DFT results

Within r2SCAN, monoclinic Na3Ag2CuC6N6 (C2/m, no. 12) is found to have a volume of the conventional unit cell (36 atoms) of 606.6 Å³ and a volume per atom of 16.85 Å³.

Within r²SCAN+D3(BJ), Ni5SiS2 (I4/mmm) is found to have a volume of the conventional unit cell of 205.4 Å³ and a number of formula units Z of 2.

Within PBEsol, triclinic PbCdBaSrTe4 (P-1, no. 2) is found to have a volume of the conventional unit cell of 557.9 Å³ and a number of atoms in the cell of 16.

BaAu2ZnIn (F222) was studied in r2SCAN, where its volume of the conventional unit cell equals 493.6 Å³ and its number of atoms in the cell equals 20.

hexagonal Al3CoNb3Ge2 (P-62m, no. 189) was studied in r2SCAN, where its volume of the conventional unit cell equals 136.3 Å³ and its number of formula units Z equals 1.

triclinic vanadium(II) phosphate (P-1, no. 2) was studied in r²SCAN+U, where its volume of the conventional unit cell (Z = 4) equals 597.0 Å³.

Within r²SCAN+rVV10, monoclinic SnMg5Cl12 (C2/m, no. 12) is found to have a volume of the conventional unit cell of 839.5 Å³ and a number of formula units Z of 2.

Within PBEsol, tetragonal ordered Hf0.25Ti0.75O2 (P-4m2, no. 115) is found to have a volume of the conventional unit cell (12 atoms) of 119.4 Å³.

Within PBEsol, 2H-NbLiS2 is found to have a volume of the conventional unit cell of 123.4 Å³ and a number of atoms in the cell of 8.

Within MACE-MPA-0 (machine-learned potential), UPt4B (P6/mmm) is found to have a volume of the conventional unit cell of 197.5 Å³ and a number of atoms in the cell of 12.

trigonal CaMn2SbBi (P3m1, no. 156) was studied in LDA, where its volume of the conventional unit cell (Z = 1) equals 117.0 Å³ and its volume per atom equals 23.40 Å³.

Within r²SCAN+rVV10, Y(OH)Se·2H2O (Amm2) is found to have a volume of the conventional unit cell of 218.8 Å³ and a number of atoms in the cell of 20.

Within PET-MAD-S 1.6 (machine-learned potential), Nb2MoAl (Pm-3m) is found to have a volume of the conventional unit cell (16 atoms) of 268.5 Å³.

CsCl-type InLa (Pm-3m, no. 221) was studied in SevenNet-l3i5 (machine-learned potential), where its volume of the conventional unit cell (Z = 1) equals 62.19 Å³ and its volume per atom equals 31.09 Å³.

Within PBEsol, monoclinic ordered ZnSe0.5Te0.5 (P2, no. 3) is found to have a volume of the conventional unit cell (12 atoms) of 270.8 Å³.

trigonal NbSi5C6 (P3m1, no. 156) was studied in MACE-MPA-0 (machine-learned potential), where its volume of the conventional unit cell equals 134.9 Å³ and its number of formula units Z equals 1.

tetragonal TiCrSbO6 (P42nm, no. 102) was studied in r²SCAN+U, where its volume of the conventional unit cell (18 atoms) equals 192.8 Å³.

hexagonal Pb3Sc5 (P63/mcm, no. 193) was studied in AM05, where its volume of the conventional unit cell equals 377.9 Å³, its number of formula units Z equals 2 and its volume per atom equals 23.62 Å³.

Within rev-vdW-DF2, rhombohedral SnZrTiS6 (R3, no. 146) is found to have a volume of the conventional unit cell (hexagonal axes, 27 atoms) of 583.4 Å³.

Within SevenNet-l3i5 (machine-learned potential), orthorhombic PtBaAs2 (Cmcm, no. 63) is found to have a volume of the conventional unit cell of 383.9 Å³ and a number of atoms in the cell of 16.

Within PET-OMat-S (machine-learned potential), monoclinic Ni3TaSi2 (C2/m, no. 12) is found to have a volume of the conventional unit cell of 453.5 Å³ and a number of atoms in the cell of 36.

Within optPBE-vdW, orthorhombic ZnZr2N (Cmcm, no. 63) is found to have a volume of the conventional unit cell of 254.2 Å³ and a number of formula units Z of 4.

orthorhombic Cu3Pt2CoMn2 (Amm2, no. 38) was studied in PBEsol, where its volume of the conventional unit cell (Z = 2) equals 201.5 Å³.

Within r²SCAN+rVV10, monoclinic Al2GaBiS6 (C2/c, no. 15) is found to have a volume of the conventional unit cell of 975.6 Å³ and a number of formula units Z of 4.

rhombohedral Gd2Sr2O5 (R-3m, no. 166) was studied in r2SCAN, where its volume of the conventional unit cell (hexagonal axes) equals 420.7 Å³ and its number of atoms in the cell equals 27.

Within PBEsol, tetragonal Mo13Nb2Ta (P4/mmm, no. 123) is found to have a volume of the conventional unit cell (16 atoms) of 250.8 Å³ and a volume per atom of 15.67 Å³.

Within r2SCAN, Zr6RuSb2 (P-62m) is found to have a volume of the conventional unit cell (9 atoms) of 195.9 Å³ and a volume per atom of 21.77 Å³.

monoclinic CrSrSeO6 (C2, no. 5) was studied in r2SCAN, where its volume of the conventional unit cell equals 227.9 Å³ and its number of formula units Z equals 2.

rhombohedral SnAg (R-3m, no. 166) was studied in PBE+D3(BJ), where its volume of the conventional unit cell (hexagonal axes, 6 atoms) equals 127.9 Å³.

Within EAM (force field), B2 TiCu is found to have a volume of the conventional unit cell of 29.38 Å³, a number of atoms in the cell of 2 and a volume per atom of 14.69 Å³.

orthorhombic Co5RuMoW (Amm2, no. 38) was studied in PBEsol, where its volume of the conventional unit cell (Z = 2) equals 185.6 Å³.

Within r²SCAN+U, Li2CoO2F (P-3m1) is found to have a volume of the conventional unit cell (12 atoms) of 95.28 Å³ and a volume per atom of 7.940 Å³.